Computed values

crystal; symmetry; method; result
CrRu3Pt2; Pm; r²SCAN; "unit cell volume 82.46 Å³; number of atoms in the cell 6"
RuSe2; P-3m1; r2SCAN+rVV10; "cell volume V 58.26 Å³; number of atoms in the cell 3"
La1 Pt2 Sr1 Zn2; No. 164; MACE-MPA-0 (machine-learned potential); "volume of the unit cell 142.3 Å³; number of formula units Z 1; volume per atom 23.72 Å³"
ordered GaAs0.75P0.25; No. 215; GGA-PBE; "cell volume V 183.7 Å³; number of atoms in the cell 8"
Ag2 Rb2 S4 U1; No. 12; r2SCAN+rVV10; cell volume (18 atoms) 453.8 Å³
Ga1 Rh1 Sc1; No. 187; LDA; "unit cell volume 47.63 Å³; number of atoms in the cell 3"
Ca2 Ga1 Ir2 Si1; No. 99; GGA-PBEsol; unit cell volume (6 atoms) 119.7 Å³
CaNi2B2; I4/mmm; r²SCAN; "conventional cell volume (10 atoms) 123.4 Å³; volume per atom 12.34 Å³"
C4 Nb1 Si2 W1; No. 156; r²SCAN; "volume of the conventional unit cell 94.80 Å³; number of formula units Z 1"
BaCa2AlO4F; I4/mcm; SevenNet-0 (machine-learned potential); "conventional cell volume 498.1 Å³; number of atoms in the cell 36"
P2 Sr1 Zn2; No. 164; GGA-PBEsol; volume of the conventional unit cell (5 atoms) 99.75 Å³
RhScBr6; C2; HSE06+D3; "volume of the unit cell 467.9 Å³; number of atoms in the cell 16"
As3 La1 Sb2; No. 187; GGA-PBE; "unit cell volume 161.1 Å³; number of formula units Z 1"
NbTaC2; P4/mmm; GGA-PBE; "conventional cell volume 44.91 Å³; number of formula units Z 1; volume per atom 11.23 Å³"
Ga2 In3 N6 Sc1; No. 8; PET-OMAD-S (machine-learned potential); "volume of the unit cell 332.8 Å³; number of atoms in the cell 24"
NiPt2O2(AsO4); C2/c; r2SCAN+U; conventional cell volume (Z = 4) 457.2 Å³